Calculated properties

We ran r2SCAN+SOC on holes in Ta3O7F [Cmmm] and found that its highest power factor over relaxation time (300 K) is 17 ×10¹⁰ W/(m K² s), its highest power factor over relaxation time (600 K) is 30 ×10¹⁰ W/(m K² s) and its highest power factor over relaxation time (900 K) is 44 ×10¹⁰ W/(m K² s).

When conduction electrons in AgHg2BS4 [Pmn21] is calculated with HSE06+SOC, the highest power factor over relaxation time (300 K) is 1.6 ×10¹⁰ W/(m K² s), the highest power factor over relaxation time (600 K) is 4.5 ×10¹⁰ W/(m K² s) and the highest power factor over relaxation time (900 K) is 8.0 ×10¹⁰ W/(m K² s).

When holes in HfZr2Pd4Sb4 [I-42m] is calculated with r2SCAN+SOC (remark: The undoped crystal's own electrons and holes change the coefficient by 10 μV/K or more up to 10¹⁸ per cm³ at 600 K and up to 10¹⁹ at 900 K, and the second set's often at heavier doping and lower temperature too. Those values hang on the gap, and on giving electrons and holes the same relaxation time. HSE06 gives these bands a gap of 0.77 eV), the highest power factor over relaxation time (300 K) is 19 ×10¹⁰ W/(m K² s), the highest power factor over relaxation time (600 K) is 45 ×10¹⁰ W/(m K² s) and the highest power factor over relaxation time (900 K) is 61 ×10¹⁰ W/(m K² s).

When conduction electrons in TeSe2 [R-3m] is calculated with r2SCAN+SOC (remark: The undoped crystal's own electrons and holes change the coefficient by 10 μV/K or more up to 10¹⁸ per cm³ at 300 K, up to 10¹⁹ at 600 K and up to 10¹⁹ at 900 K, and the second set's often at heavier doping and lower temperature too. Those values hang on the gap, and on giving electrons and holes the same relaxation time. r2SCAN usually makes a gap too narrow. HSE06 gives these bands a gap of 0.21 eV), the highest power factor over relaxation time (300 K) is 2.5 ×10¹⁰ W/(m K² s), the highest power factor over relaxation time (600 K) is 11 ×10¹⁰ W/(m K² s) and the highest power factor over relaxation time (900 K) is 21 ×10¹⁰ W/(m K² s).

We ran r2SCAN+SOC on conduction electrons in InPS4 [I-4] and found that its highest power factor over relaxation time (300 K) is 12 ×10¹⁰ W/(m K² s), its highest power factor over relaxation time (600 K) is 27 ×10¹⁰ W/(m K² s) and its highest power factor over relaxation time (900 K) is 35 ×10¹⁰ W/(m K² s).

We ran HSE06+SOC on holes in Sc2GeTe4 [C2/m] and found that its highest power factor over relaxation time (with a coefficient of at least 100 microvolt per K, 300 K) is 5.4 ×10¹⁰ W/(m K² s) and its highest power factor over relaxation time (with a coefficient of at least 100 microvolt per K, 600 K) is 20 ×10¹⁰ W/(m K² s).

When p-type carriers in CsGaHP3O10 [C2] is calculated with HSE06+SOC (remark: The holes are so heavy that they may hop rather than move in bands, which the calculation assumes), the highest power factor over relaxation time (300 K) is 9.5 ×10¹⁰ W/(m K² s), the highest power factor over relaxation time (600 K) is 9.2 ×10¹⁰ W/(m K² s) and the highest power factor over relaxation time (900 K) is 10 ×10¹⁰ W/(m K² s).

When p-type carriers in BaMg2Sb2 [P-3m1] is calculated with r2SCAN+SOC (remark: The undoped crystal's own electrons and holes change the coefficient by 10 μV/K or more up to 10¹⁸ per cm³ at 900 K, and the second set's often at heavier doping and lower temperature too. Those values hang on the gap, and on giving electrons and holes the same relaxation time. r2SCAN usually makes a gap too narrow. HSE06 gives these bands a gap of 1.14 eV), the highest power factor over relaxation time (300 K) is 5.4 ×10¹⁰ W/(m K² s), the highest power factor over relaxation time (600 K) is 16 ×10¹⁰ W/(m K² s) and the highest power factor over relaxation time (900 K) is 32 ×10¹⁰ W/(m K² s).

We ran r2SCAN+SOC on conduction electrons in C6H18O8P2Zn [C2/c] and found that its highest power factor over relaxation time (300 K) is 6.0 ×10¹⁰ W/(m K² s), its highest power factor over relaxation time (600 K) is 12 ×10¹⁰ W/(m K² s) and its highest power factor over relaxation time (900 K) is 16 ×10¹⁰ W/(m K² s).

When conduction electrons in ordered AgInSe1.5S0.5 [C2] is calculated with r2SCAN+SOC (remark: The undoped crystal's own electrons and holes change the coefficient by 10 μV/K or more up to 10¹⁸ per cm³ at 900 K, and the second set's often at heavier doping and lower temperature too. Those values hang on the gap, and on giving electrons and holes the same relaxation time. r2SCAN usually makes a gap too narrow. HSE06 gives these bands a gap of 1.15 eV), the highest power factor over relaxation time (300 K) is 1.2 ×10¹⁰ W/(m K² s), the highest power factor over relaxation time (600 K) is 3.3 ×10¹⁰ W/(m K² s) and the highest power factor over relaxation time (900 K) is 6.1 ×10¹⁰ W/(m K² s).

We ran r2SCAN+SOC on conduction electrons in ordered AlSb0.75As0.25 [P-43m] and found that its highest power factor over relaxation time (300 K) is 7.7 ×10¹⁰ W/(m K² s), its highest power factor over relaxation time (600 K) is 32 ×10¹⁰ W/(m K² s) and its highest power factor over relaxation time (900 K) is 69 ×10¹⁰ W/(m K² s).

When electrons in Sn2P2Se6 [P21/c] is calculated with HSE06+SOC, the highest power factor over relaxation time (300 K) is 9.1 ×10¹⁰ W/(m K² s), the highest power factor over relaxation time (600 K) is 19 ×10¹⁰ W/(m K² s) and the highest power factor over relaxation time (900 K) is 29 ×10¹⁰ W/(m K² s).

When p-type carriers in AgNO3 [R3m] is calculated with HSE06+SOC, the highest power factor over relaxation time (300 K) is 24 ×10¹⁰ W/(m K² s), the highest power factor over relaxation time (600 K) is 40 ×10¹⁰ W/(m K² s) and the highest power factor over relaxation time (900 K) is 42 ×10¹⁰ W/(m K² s).

We ran r2SCAN+SOC on p-type carriers in CsHS2O7 [P-1] (remark: The holes are so heavy that they may hop rather than move in bands, which the calculation assumes) and found that its highest power factor over relaxation time (300 K) is 4.3 ×10¹⁰ W/(m K² s), its highest power factor over relaxation time (600 K) is 3.6 ×10¹⁰ W/(m K² s) and its highest power factor over relaxation time (900 K) is 2.8 ×10¹⁰ W/(m K² s).

We ran HSE06+SOC on p-type carriers in Cs3(NH3)4F3 [I-43d] (remark: The holes are so heavy that they may hop rather than move in bands, which the calculation assumes) and found that its highest power factor over relaxation time (300 K) is 7.6 ×10¹⁰ W/(m K² s), its highest power factor over relaxation time (600 K) is 7.9 ×10¹⁰ W/(m K² s) and its highest power factor over relaxation time (900 K) is 6.7 ×10¹⁰ W/(m K² s).

We ran r2SCAN+SOC on p-type carriers in BaAu2SnSeS3 [P1] (remark: The undoped crystal's own electrons and holes change the coefficient by 10 μV/K or more up to 10¹⁸ per cm³ at 900 K, and the second set's often at heavier doping and lower temperature too. Those values hang on the gap, and on giving electrons and holes the same relaxation time. r2SCAN usually makes a gap too narrow. HSE06 gives these bands a gap of 1.42 eV) and found that its highest power factor over relaxation time (300 K) is 3.9 ×10¹⁰ W/(m K² s), its highest power factor over relaxation time (600 K) is 10 ×10¹⁰ W/(m K² s) and its highest power factor over relaxation time (900 K) is 16 ×10¹⁰ W/(m K² s).

We ran r2SCAN+SOC on conduction electrons in ordered In0.2Al0.8Sb [Imm2] and found that its highest power factor over relaxation time (300 K) is 24 ×10¹⁰ W/(m K² s), its highest power factor over relaxation time (600 K) is 70 ×10¹⁰ W/(m K² s) and its highest power factor over relaxation time (900 K) is 110 ×10¹⁰ W/(m K² s).

We ran r2SCAN+SOC on p-type carriers in NbO2 [P21/c] (remark: The undoped crystal's own electrons and holes change the coefficient by 10 μV/K or more up to 10¹⁹ per cm³ at 600 K and up to 10²⁰ at 900 K, and the second set's often at heavier doping and lower temperature too. Those values, of which some even have their sign reversed, hang on the gap, and on giving electrons and holes the same relaxation time. r2SCAN usually makes a gap too narrow. HSE06 gives these bands a gap of 1.16 eV) and found that its highest power factor over relaxation time (300 K) is 8.6 ×10¹⁰ W/(m K² s), its highest power factor over relaxation time (600 K) is 24 ×10¹⁰ W/(m K² s) and its highest power factor over relaxation time (900 K) is 30 ×10¹⁰ W/(m K² s).

We ran HSE06+SOC on p-type carriers in CdSiAsP [I212121] and found that its highest power factor over relaxation time (300 K) is 19 ×10¹⁰ W/(m K² s), its highest power factor over relaxation time (600 K) is 47 ×10¹⁰ W/(m K² s) and its highest power factor over relaxation time (900 K) is 66 ×10¹⁰ W/(m K² s).

When p-type carriers in Li5TaO5 [C2/c] is calculated with r2SCAN+SOC, the highest power factor over relaxation time (300 K) is 24 ×10¹⁰ W/(m K² s), the highest power factor over relaxation time (600 K) is 34 ×10¹⁰ W/(m K² s) and the highest power factor over relaxation time (900 K) is 35 ×10¹⁰ W/(m K² s).

We ran r2SCAN+SOC on p-type carriers in Ga2TeS4 [I4/m] and found that its highest power factor over relaxation time (300 K) is 9.0 ×10¹⁰ W/(m K² s), its highest power factor over relaxation time (600 K) is 23 ×10¹⁰ W/(m K² s) and its highest power factor over relaxation time (900 K) is 30 ×10¹⁰ W/(m K² s).

We ran HSE06+SOC on conduction electrons in LaInO3 [P63/mmc] and found that its highest power factor over relaxation time (300 K) is 2.6 ×10¹⁰ W/(m K² s), its highest power factor over relaxation time (600 K) is 7.4 ×10¹⁰ W/(m K² s) and its highest power factor over relaxation time (900 K) is 13 ×10¹⁰ W/(m K² s).

We ran r2SCAN+SOC on p-type carriers in LaAl3(BO3)4 [R32] and found that its highest power factor over relaxation time (300 K) is 4.9 ×10¹⁰ W/(m K² s), its highest power factor over relaxation time (600 K) is 7.0 ×10¹⁰ W/(m K² s) and its highest power factor over relaxation time (900 K) is 7.4 ×10¹⁰ W/(m K² s).

When p-type carriers in InSbTe2 [R3m] is calculated with HSE06+SOC, the highest power factor over relaxation time (with a coefficient of at least 100 microvolt per K, 600 K) is 34 ×10¹⁰ W/(m K² s) and the highest power factor over relaxation time (with a coefficient of at least 100 microvolt per K, 900 K) is 61 ×10¹⁰ W/(m K² s).

When p-type carriers in HgC4N2H4Br2 [C2/m] is calculated with r2SCAN+SOC, the highest power factor over relaxation time (300 K) is 16 ×10¹⁰ W/(m K² s), the highest power factor over relaxation time (600 K) is 27 ×10¹⁰ W/(m K² s) and the highest power factor over relaxation time (900 K) is 33 ×10¹⁰ W/(m K² s).

When p-type carriers in Sr2CaS3 [P-3m1] is calculated with r2SCAN+SOC, the highest power factor over relaxation time (with a coefficient of at least 100 microvolt per K, 300 K) is 9.4 ×10¹⁰ W/(m K² s).

We ran r2SCAN+SOC on p-type carriers in Ba2ZnBi2 [Ibam] (remark: The undoped crystal's own electrons and holes change the coefficient by 10 μV/K or more up to 10²⁰ per cm³ at 300 K, up to 10²⁰ at 600 K and up to 10²⁰ at 900 K, and the second set's often at heavier doping and lower temperature too. Those values hang on the overlap, and on giving electrons and holes the same relaxation time. r2SCAN can close a real gap. HSE06 gives these bands no gap) and found that its highest power factor over relaxation time (300 K) is 3.0 ×10¹⁰ W/(m K² s), its highest power factor over relaxation time (600 K) is 9.0 ×10¹⁰ W/(m K² s) and its highest power factor over relaxation time (900 K) is 15 ×10¹⁰ W/(m K² s).

We ran HSE06+SOC on electrons in Sr3P3N7 [P2/c] and found that its highest power factor over relaxation time (300 K) is 13 ×10¹⁰ W/(m K² s), its highest power factor over relaxation time (600 K) is 22 ×10¹⁰ W/(m K² s) and its highest power factor over relaxation time (900 K) is 25 ×10¹⁰ W/(m K² s).

When holes in KLaGeS4 [P21] is calculated with r2SCAN+SOC, the highest power factor over relaxation time (300 K) is 12 ×10¹⁰ W/(m K² s), the highest power factor over relaxation time (600 K) is 19 ×10¹⁰ W/(m K² s) and the highest power factor over relaxation time (900 K) is 23 ×10¹⁰ W/(m K² s).

When p-type carriers in Cu2CdGeTeS3 [Cm] is calculated with r2SCAN+SOC (remark: The undoped crystal's own electrons and holes change the coefficient by 10 μV/K or more up to 10¹⁸ per cm³ at 600 K and up to 10¹⁹ at 900 K, and the second set's often at heavier doping and lower temperature too. Those values, of which some even have their sign reversed, hang on the gap, and on giving electrons and holes the same relaxation time. r2SCAN usually makes a gap too narrow. HSE06 gives these bands a gap of 1.17 eV), the highest power factor over relaxation time (300 K) is 16 ×10¹⁰ W/(m K² s), the highest power factor over relaxation time (600 K) is 43 ×10¹⁰ W/(m K² s) and the highest power factor over relaxation time (900 K) is 65 ×10¹⁰ W/(m K² s).

We ran r2SCAN+SOC on holes in LiYW2O8 [P2/c] and found that its highest power factor over relaxation time (300 K) is 7.9 ×10¹⁰ W/(m K² s).

We ran HSE06+SOC on conduction electrons in beta-AgGaO2 and found that its highest power factor over relaxation time (300 K) is 2.2 ×10¹⁰ W/(m K² s), its highest power factor over relaxation time (600 K) is 6.1 ×10¹⁰ W/(m K² s) and its highest power factor over relaxation time (900 K) is 11 ×10¹⁰ W/(m K² s).